DFT results

Crystal, System, Functional, Phonon frequency at 50% of cumulative κ_lat (grain size 100 nm) [cm-1], Phonon frequency at 90% of cumulative κ_lat (grain size 100 nm) [cm-1]
scheelite HoVO4, at T = 300 K, DFT-r2SCAN, 83, 296